| compound | space group | method | CIELAB lightness | CIE 1976 a* coordinate | CIELAB b* (+ yellow, − blue) | CIE 1976 a,b chroma |
|---|---|---|---|---|---|---|
| Ca$_{2}$AuSn$_{3}$ | Fmmm | r²SCAN | 77 | -2 | 5 | 5 |
| BaSrPt$_{2}$ | P$\bar{6}$m2 | r²SCAN | 61 | 3 | -9 | 9 |
| Ag$_{4}$AuGa$_{3}$ | I4/mmm | r²SCAN | 91 | 2 | 2 | 2 |
| BaMgAgAl$_{2}$ | Imm2 | r²SCAN | 81 | -2 | 4 | 5 |
| ZrPtSi$_{3}$ | P2/m | r²SCAN | 77 | 0.00 | 2 | 2 |
| PdZnInGa | Cm | r²SCAN | 86 | 0.00 | 4 | 4 |
| Hf2AlSn3 | Amm2 | r²SCAN | 78 | 1 | -1 | 1 |
| Ta$_{3}$Ru$_{2}$Pt | Pmma | r²SCAN | 79 | 1 | 2 | 2 |
| YRhPtIn | F$\bar{4}$3m | r²SCAN | 72 | 1 | 2 | 3 |
| Ca$_{2}$Pd$_{3}$As$_{3}$ | Immm | r²SCAN | 71 | 3 | 2 | 3 |
| Cu$_{2}$AgZn$_{8}$ | C2/m | r²SCAN | 89 | 1 | 0.00 | 1 |
| Ca$_{2}$CuAl$_{4}$Ge$_{2}$ | I4/mmm | r²SCAN | 76 | 1 | -8 | 8 |
| NiPdAuSn | F$\bar{4}$3m | r²SCAN | 76 | -1 | 1 | 2 |
| BaCu$_{2}$Sb$_{3}$ | I4/mmm | r2SCAN+rVV10 | 77 | -3 | 7 | 8 |
| W$_{2}$Mo$_{9}$ | C2/m | r²SCAN | 81 | 1 | -1 | 2 |
| MgPdAg$_{2}$ | P4/mmm | r²SCAN | 85 | 5 | 16 | 17 |
| Ca7Mg6Si14 | P6/mmm | r²SCAN | 72 | 1 | -7 | 7 |
| ZrNbW$_{6}$ | P4/mmm | r²SCAN | 79 | 3 | 1 | 3 |
| Mg2Pd6BP | P-1 | r²SCAN | 77 | 0.00 | 2 | 2 |
| Ca$_{5}$MgCu$_{2}$ | Immm | r²SCAN | 88 | -1 | 6 | 6 |
| Pd$_{6}$Ag$_{5}$S | Immm | r²SCAN | 79 | 1 | 5 | 5 |
| La$_{2}$Pt$_{5}$Ga$_{3}$ | Ibam | r²SCAN | 74 | 8 | 1 | 8 |
| TaPdPtCu | I-4m2 | r²SCAN | 77 | -2 | -1 | 3 |
| NiPo2 | P-3m1 | r2SCAN+rVV10 | 86 | -1 | 11 | 11 |